Simulation summary

With r2SCAN+rVV10, we obtain for amorphous Hf0.56Al0.2Zr0.17Nb0.07O1.935 (remark: a learned potential made the glass; this method failed its lab check; its conductivities tend to be low) a κ_AF at 300 K of 0.844 W/(m·K) and an α(300 K) of 0.337 mm²/s.